Simulation summary

[GFN1-xTB (tight binding)] InAl₃BAs₅ (No. 160): unit cell volume (hexagonal axes, 30 atoms) = 621.2 Å³
[r2SCAN+D4] alpha-tungsten(VI) chloride: unit cell volume (hexagonal axes) = 545.8 Å³, number of formula units Z = 3
[r2SCAN] Gd3CoAlS7 (P63): unit cell volume (Z = 2) = 499.9 Å³, volume per atom = 20.83 Å³
[AM05] TaWSi2C4 (P3m1): unit cell volume = 93.76 Å³, number of atoms in the cell = 8
[PBE] CuS (Pa-3): unit cell volume = 259.4 Å³, number of formula units Z = 8
[r2SCAN] Cs3MoO3H3 (R3): unit cell volume (hexagonal axes, 30 atoms) = 614.8 Å³
[PET-OMAD-S+D3(BJ) (machine-learned potential)] CsRbSnI₆ (No. 216): unit cell volume (36 atoms) = 1393 Å³
[r2SCAN] GaMo₂ReO₈ (No. 8): unit cell volume = 253.7 Å³, number of formula units Z = 2
[HSE06] Ba₆Ni₃Sc₂IrO₁₈ (No. 166): unit cell volume (hexagonal axes, 90 atoms) = 1175 Å³
[EAM (force field)] ZrTiPd (I4mm) (remark: doubtful: it relaxed to a cell whose proportions differ from the given one's by over 8%): unit cell volume (Z = 2) = 113.1 Å³
[PET-OMAD-S (machine-learned potential)] LuCuGe (No. 186): unit cell volume (6 atoms) = 103.9 Å³
[PBEsol] InAl₅P₃N₃ (No. 156): unit cell volume = 190.7 Å³, number of atoms in the cell = 12, volume per atom = 15.89 Å³
[MACE-MPA-0 (machine-learned potential)] SrSbS₄ (No. 2): unit cell volume = 323.1 Å³, number of formula units Z = 2
[PBE] alpha-tungsten monoboride (No. 141): unit cell volume (Z = 8) = 167.7 Å³
[LDA] CuNi3 (Pm-3m): unit cell volume (4 atoms) = 40.85 Å³
[MACE-MPA-0 (machine-learned potential)] HfTi₂VSi₄ (No. 25): unit cell volume (Z = 1) = 121.5 Å³